PBE run on orthorhombic MgSiN2, (010) plane strained biaxially by +1%, remaining dimensions unchanged finished: m_h* (harmonic average over directions) = 1.458 m_0, strain energy per atom = 2.432 meV atom⁻¹, average of the two in-plane principal stresses (tension taken as positive) = 3.720 GPa
r2SCAN+rVV10 run on Na3SrAu (Pmmn) finished: calculated band gap = 0.00 eV